Computed values

1. HgBe3S3Se in P3m1: SevenNet-0 (machine-learned potential) conventional cell volume (8 atoms) 138.2 Å³
2. KPH2Cl8 in P-1: r²SCAN+rVV10 unit-cell volume (12 atoms) 265.1 Å³
3. Ca3Ga3As4 in C2/m: r2SCAN conventional cell volume (40 atoms) 957.6 Å³, volume per atom 23.94 Å³
4. SrCaMn4N4 in P-3m1: r²SCAN+rVV10 unit cell volume (10 atoms) 130.7 Å³
5. Sc3InY2N6 in Pmmm: r2SCAN unit cell volume 153.6 Å³, number of formula units Z 1, volume per atom 12.80 Å³
6. wallisite TlPbCuAs2S5: r²SCANh unit-cell volume 483.4 Å³, number of atoms in the cell 20, volume per atom 24.17 Å³
7. MoTeSe in P-3m1: rev-vdW-DF2 unit cell volume (Z = 2) 137.3 Å³
8. Sc2PtSn in P2_1/m: r2SCAN unit-cell volume 166.4 Å³, number of formula units Z 2